{"compound": "kesterite-type copper zinc tin sulphide", "method": "DFT (r2SCAN)", "single-crystal elastic constant C16 [GPa]": -0.2}
{"compound": "N2 O3 Zr3", "space_group": "Cm, #8", "system": "vacant N site (Va(N)), lattice site 2a (0.56 0 0.36), growth environment most favourable for its incorporation", "method": "r²SCAN with HSE06 band edges", "remark": "further charges may be stable", "formation energy E_f of the defect with charge +3 for a Fermi level at the top of the valence band [eV]": -4.19, "formation energy E_f of the defect with charge +2 for a Fermi level at the top of the valence band [eV]": -2.50, "formation energy E_f of the defect with charge +1 for a Fermi level at the top of the valence band [eV]": -0.29}